Simulation summary

ordered Hf0.75Zr0.25O2 (P-4m2, no. 115)
functional: PET-MAD-S 1.6+D3(BJ) (machine-learned potential)
volume of the unit cell (12 atoms): 132.8 Å³
volume per atom: 11.07 Å³

Pt2ThNd2 (Pnnm, no. 58)
functional: r²SCAN
cell volume: 546.4 Å³
number of atoms in the cell: 20

IrRhB2 (P-6m2, no. 187)
functional: r²SCAN
cell volume V: 41.16 Å³
number of atoms in the cell: 4

Pb4(CO3)Br6·H2O (P21/m, no. 11)
functional: r2SCAN+rVV10
conventional cell volume (Z = 2): 705.8 Å³

Cu3MnAs2 (Pmma, no. 51)
functional: r²SCAN
unit-cell volume: 184.9 Å³
number of formula units Z: 2

Zr4C3 (R-3m, no. 166)
functional: PBE+D3(BJ)
unit cell volume (hexagonal axes, Z = 3): 305.7 Å³
volume per atom: 14.56 Å³

CuPt-ordered InAs0.5P0.5
functional: HSE
conventional cell volume (hexagonal axes, 12 atoms): 324.7 Å³

PbCa3Se4 (P4/mmm, no. 123)
functional: r²SCAN
cell volume: 217.7 Å³
number of formula units Z: 1

double perovskite Ba2NaO6I
functional: r²SCAN
unit cell volume: 581.0 Å³
number of atoms in the cell: 40
volume per atom: 14.53 Å³

ordered Ga0.125Al0.875N (Cmmm, no. 65)
functional: GGA-PBEsol
volume of the unit cell: 269.5 Å³
number of atoms in the cell: 32

strontium orthostannate (Cmce, no. 64)
functional: MACE-MPA-0 (machine-learned potential)
volume of the unit cell (Z = 4): 429.5 Å³

PdCo2Fe2 (I4mm, no. 107)
functional: EAM (force field)
remark: doubtful: it relaxed to a cell whose proportions differ from the given one's by over 8%
cell volume V: 119.8 Å³
number of formula units Z: 2